Crystal  Space group  System  Theory  Remark  Result  experiment
CsRbPb2Bi2  Imm2  -  r2SCAN+rVV10  -  energy above hull (E_hull) 12 meV per atom; cohesive energy per atom 2.54 eV/atom; mass density 7.20 g/cc; E_form (SOC) -0.405 eV/atom  -
AgAuCu3In  P-3m1  ordered P-3m1 structure with 100% unlike-atom pairs  rev-vdW-DF2  doubtful: it includes the strain energy of another functional's geometry  E_form 0.00 eV/atom  -
NiIr2Zn8  Immm  -  r2SCAN  -  mean Ni Bader volume 13.2 Å3; mean Ir Bader volume 20.2 Å3; mean Zn Bader volume 12.3 Å3  -
Rb3K4AgF8  C2/m  -  r2SCAN  -  E_form -2.66 eV/atom  -
MgGa2TeSe6  C2/c  -  r2SCAN+rVV10  -  energy above hull (E_hull) 79 meV per atom; cohesive energy per atom 3.24 eV/atom; mass density 5.11 g/cc; E_form (SOC) -0.575 eV/atom  -
BaSrMgSi2O7  P21  at 600 K  r2SCAN  -  phonon thermal conductivity 1.7 W/m-K; lattice contribution to thermal conductivity in the isotopically pure limit 1.7 W/m-K; lattice thermal conductivity at a crystallite size of 100 nm 1.5 W/m-K; thermal diffusivity of the lattice 0.67 mm²/s; ρc_v 2.55 MJ/(m³ K); heat-capacity-weighted relative anharmonic linewidth (% of phonon frequency) 5.1  -
Nb6PdAu  Pm-3  -  r2SCAN  -  Drude plasma energy ħΩ_p 3.31 eV; rms Fermi velocity ⟨v_F²⟩^(1/2) 2.20 ×10⁵ m/s; resistivity–mean free path product (ρλ) 11.2 ×10⁻¹⁶ Ω m²  -
monoclinic HfO2  -  fluorine substituting for oxygen complexed with a hafnium-site vacancy (FO–VHf)  HSE06  -  metastable (2-/3-) level relative to the valence band maximum 1.71 eV; metastable (2-/3-) level's depth below the conduction band minimum 3.97 eV  -
C13H7F6N5  C2/c  -  r2SCAN+rVV10  -  E_form -0.41 eV/atom  -
Na2VOF4  C2/c  -  r2SCAN+U  -  vanadium site moment 0.73 μ_B; oxygen site moment -0.12 μ_B  -
Ag5Ge  R32  -  r2SCAN  -  elastic stiffness constant C33 144.3 GPa; elastic stiffness constant C44 20.86 GPa; Poisson's ratio ν_H in the Hill approximation 0.413; v_L (polycrystal) 3.552 km/s; shear sound speed (polycrystalline) 1.370 km/s; elastic Debye temperature θ_D 178.9 K  -
CsRb3O2  Pn-3m  -  r2SCAN+rVV10  -  asymmetry parameter of the electric field gradient at O 0.00; abs(C_Q) for O 0.844 MHz; highest NQR transition frequency for O 0.253 MHz  -
CdZn4Se4S  Imm2  -  HSE06  -  calculated energy band gap 2.36 eV  -
alpha-Li2O  -  -  r2SCAN  -  shear modulus μ 76.0 GPa; Young's modulus 177 GPa; lateral contraction ratio ν 0.16; mass density 2.08 g/cc; bulk modulus under hydrostatic loading 87.2 GPa; A_U 0.23  Young's modulus 140 GPa (ceramic), density 2.013 g/cm³ (CaF2 type), bulk modulus 90 GPa (anti-fluorite)
Cu11P3  Amm2  -  r2SCAN  -  spectral width of the indefinite-permittivity range 0.00 eV; ⟨ε_2^inter⟩ (800–2500 nm) 42  -
MgCd2Te3  Cc  valence-band holes  HSE06+SOC  -  thermopower at 600 K for a doping level of 1e+18 cm⁻³ 586 uV/K; thermopower at 600 K for a doping level of 1e+19 cm⁻³ 389 uV/K; thermopower at 600 K for a doping level of 1e+20 cm⁻³ 201 uV/K; thermopower at 600 K for a doping level of 1e+21 cm⁻³ 66 uV/K  -
amorphous Sb32Ge7Se61  -  -  r2SCAN+rVV10  a learned potential made the glass; its conductivities tend to be high  k_min(300 K) in the Cahill-Pohl model 0.25 W/m-K; κ_min (Cahill-Pohl, high-T limit) 0.26 W/m-K; P-wave velocity V_P 2.20 km/s; shear sound velocity 1.16 km/s  -
Na3Tl3CrBr8  C2/m  -  r2SCAN+U+rVV10  -  E_form -1.25 eV/atom  -
silver indium telluride (110) [I-42d] with a titanium disilicide (010) [Cmcm] overlayer  -  -  r2SCAN+rVV10  -  shortest distance across the interface 2.58 angstrom; dipole potential step across the interface -0.94 eV  -
rhombohedral K2Sn2O3  R-3m  -  HSE06  -  calculated energy band gap 1.64 eV  -
Ca2Ag3AuAl4  P-4m2  -  r2SCAN  -  ε′(633 nm) -13; dielectric loss factor ε″ at 633 nm wavelength 15  -
Na2Mn(SO4)2  C2/c  (11-1) surface, ending in half a plane of O over MnO3  r2SCAN+U  -  position of filled surface states above the valence band edge 0.34 eV; depth of empty surface states below the conduction band minimum 0.34 eV; half the trace of the surface stress tensor (tensile positive) 0.8 N/m  -
Pd5Te4  P2  -  r2SCAN+rVV10  -  volume per atom 21.7 Å³/atom  -
CsHS2O6F2  C2/c  valence-band holes  HSE06+SOC  The holes are so heavy that they may hop rather than move in bands, which the calculation assumes  thermopower at 900 K for a doping level of 1e+18 cm⁻³ 789 uV/K; thermopower at 900 K for a doping level of 1e+19 cm⁻³ 591 uV/K; thermopower at 900 K for a doping level of 1e+20 cm⁻³ 392 uV/K; thermopower at 900 K for a doping level of 1e+21 cm⁻³ 187 uV/K  -